r2SCAN run on MoTa₄C₄ in I4/m finished: elastic constant (C11) = 572 GPa, elastic constant (C12) = 172 GPa, elastic constant (C13) = 113 GPa, elastic constant (C33) = 690 GPa, elastic constant (C44) = 158 GPa, elastic constant (C66) = 207 GPa